Simulation summary

Crystal; Symmetry; Functional; Remark; Result
Pd2ZrTe2; I-42d; r2SCAN+rVV10; -; volume of the conventional unit cell (20 atoms) 491.8 Å³
CoCu7; Fm-3m; HSE12; "not the ground state; doubtful"; unit-cell volume (Z = 4) 388.7 Å³
Bi3InS6; P21/m; r2SCAN+rVV10; -; "volume of the unit cell (20 atoms) 487.4 Å³; volume per atom 24.37 Å³"
D019 LaAl3; -; r2SCAN+D3; -; unit-cell volume (8 atoms) 176.1 Å³
SnPtS4; C2/m; DFT-LDA; -; unit-cell volume (Z = 2) 235.9 Å³
Sc3CBi; Pm-3m; r²SCAN; -; "unit cell volume 94.85 Å³; number of atoms in the cell 5; volume per atom 18.97 Å³"
La4IrO7; C2/m; r²SCAN; -; cell volume (Z = 2) 372.7 Å³
Ti5O7Cl6; C2; r²SCAN; -; "volume of the conventional unit cell 1023 Å³; number of atoms in the cell 36"
PtPd; R-3m; EAM (force field); -; "unit-cell volume (hexagonal axes) 177.4 Å³; number of atoms in the cell 12"
Sc3Ni6Zn2In; Immm; HISS; -; unit-cell volume (Z = 2) 336.4 Å³
PrOs2Si2; I4/mmm; r²SCAN; -; "unit-cell volume 175.6 Å³; number of atoms in the cell 10; volume per atom 17.56 Å³"
InAl3O6; R3; SevenNet-l3i5 (machine-learned potential); -; "unit cell volume (hexagonal axes) 292.0 Å³; number of formula units Z 3; volume per atom 9.735 Å³"
GeSiO4; C2221; GGA-PBEsol; -; "unit cell volume 351.4 Å³; number of formula units Z 4"
ZnB2O4; I4/m; MACE-MPA-0 (machine-learned potential); -; "cell volume V 146.8 Å³; number of formula units Z 2; volume per atom 10.49 Å³"
Hf2AgIn; P4/mmm; DFT-LDA; -; "unit cell volume 76.29 Å³; number of atoms in the cell 4"
Cs6OTe2; Fm-3m; r2SCAN+rVV10; -; "cell volume 1481 Å³; number of formula units Z 4; volume per atom 41.13 Å³"
LiPtInO4; Imma; r²SCAN; -; cell volume (Z = 4) 346.9 Å³
GaAlAs2; P3m1; GFN1-xTB (tight binding); -; "cell volume 91.22 Å³; number of formula units Z 1; volume per atom 22.80 Å³"
Na2LiAg3C6; R32; GGA-PBEsol; -; "unit cell volume (hexagonal axes) 704.7 Å³; number of formula units Z 3"
NiRu; P4/mmm; PET-OMAD-S (machine-learned potential); -; volume of the unit cell (2 atoms) 23.87 Å³
Zn(NO2)F3; P63/m; r2SCAN+rVV10; -; "conventional cell volume 173.2 Å³; number of atoms in the cell 14"
Mg2CdZnO4; Cmmm; SevenNet-0 (machine-learned potential); -; "unit cell volume 175.2 Å³; number of formula units Z 2"
HgRh2NiC; P4/mmm; GGA-PBEsol; -; unit cell volume (Z = 1) 63.58 Å³
Ga2S2Te; I41md; r²SCAN; -; "conventional cell volume 521.3 Å³; number of atoms in the cell 20; volume per atom 26.06 Å³"
SrLiZn2Ga; Imm2; DFT-LDA; -; "unit-cell volume 192.9 Å³; number of formula units Z 2"
KAgO2; Pmmm; r²SCAN; -; "volume of the unit cell 62.67 Å³; number of formula units Z 1; volume per atom 15.67 Å³"
NaYCl4; P2/m; r2SCAN+rVV10; -; volume of the conventional unit cell (Z = 1) 160.3 Å³
GaAl2P3; Cmc21; GFN1-xTB (tight binding); -; unit-cell volume (Z = 4) 522.1 Å³
CsLiCu2Br4; I222; GGA-PBEsol; -; "unit-cell volume 494.2 Å³; number of formula units Z 2"
Sr2CrAl3O8; P21; PBE+U; -; "unit cell volume 399.6 Å³; number of atoms in the cell 28; volume per atom 14.27 Å³"
NaCd2InS4; Cm; GGA-PBEsol; -; "cell volume V 405.9 Å³; number of atoms in the cell 16"
C6H22Br4N2Sn; P-1; PET-MAD-S 1.6+D3(BJ) (machine-learned potential); -; "cell volume 395.7 Å³; number of formula units Z 1; volume per atom 11.31 Å³"